Q: What does WC give for ZnBeTe2 in P-4m2 (remark: doubtful: it includes the strain energy of another functional's geometry)?
A: The mixing enthalpy with respect to F-43m ZnTe and F-43m BeTe is 18.63 meV/atom.